Calculated properties

| compound | symmetry | method | remark | magnetic moment per formula unit [μB] |
|---|---|---|---|---|
| NiAu6 | R-3m | r2SCAN meta-GGA | - | 0.48 |
| KLaTe2 | P6_3/mmc, #194 | GGA-PBE | - | 0.00 |
| Y2Ir2Co | Immm | N12 | other calculations of this phase find no net moment | 1.02 |
| LaCr2SiGeC | P4mm, #99 | r2SCAN meta-GGA | another spin order may be lower | 3.55 |
| CoZrCl5F | P1, #1 | r²SCAN+U | the magnetic order is undecided | 3.00 |
| Ti6NiCd2 | I4/mmm, #139 | r2SCAN meta-GGA | the magnetic order is undecided | 0.00 |
| Tl4SrI6 | P4/mnc, #128 | r²SCAN+rVV10 | - | 0.00 |
| Li8SnAs | P6/mmm, #191 | GGA-PBE | - | 0.00 |
| HfZrTi2Se8 | Pmm2, #25 | PW91 | another spin order may be lower | 0.98 |
| Ir2SiO6 | Cmmm, #65 | HSE06 hybrid DFT | - | 0.96 |
| Mg4Al2Te7 | C2 | r²SCANh | - | 0.00 |
| SnTa2O6 | P31m, #157 | r2SCAN meta-GGA | - | 0.00 |